AlMo2(BO3)3 (space group C2/c), double counting: following, bands: r2scan, kelvin: 600 by r2SCAN+DMFT at 600 K, paramagnetic → paramagnet's largest lasting local moment along one axis by DMFT 2.85 μB